Computed values

crystal & symmetry & functional & result \\
\hline
CsAgF3 perovskite & I4/mcm & LDA & cell volume V 324.1 Å³; number of formula units Z 4 \\
tetragonal Li₂LaAlO₄ & I4̄2m & r2SCAN & volume of the unit cell 179.2 Å³; number of formula units Z 2 \\